Calculated properties

crystal & space group & theory & result \\
\hline
TlHgVCl4 & P2_1/m, no. 11 & r2SCAN+U+rVV10 & number of electrons in occupied 6s states per Tl atom 2.0; Tl 6s-band center vs. VBM (occupied states) -4.27 eV; number of electrons in occupied 6p states per Tl atom 0.8; number of electrons in occupied 5d states per Hg atom 10; Hg 5d-band center vs. VBM (occupied states) -4.60 eV; number of electrons in occupied 3d states per V atom 3.4 \\
Fe3Co3Ga2 & Pmmm & r²SCAN & color coordinate L* 79; a* 0.00; CIELAB yellow-blue coordinate b* 4; CIELAB chroma 4 \\